Formula	Symmetry	Theory	Result
Ga3Al2As4Bi	No. 160	GFN1-xTB (tight binding)	unit cell volume (hexagonal axes, Z = 3) 768.4 Å³; volume per atom 25.61 Å³
BaNiSn3	No. 107	DFT-r2SCAN	unit cell volume 256.3 Å³; number of atoms in the cell 10
CsSbSe2	P21/c	r2SCAN+rVV10	unit cell volume (16 atoms) 564.8 Å³; volume per atom 35.30 Å³
B2 ZrPd	No. 221	MACE-MPA-0 (machine-learned potential)	unit cell volume (2 atoms) 37.91 Å³